First-principles data

Compound, Symmetry, Theory, Density of states within about 0.4 eV of the Fermi energy [states/eV per atom]
SrTaP2O8, C2/m, r2SCAN meta-GGA, 0.315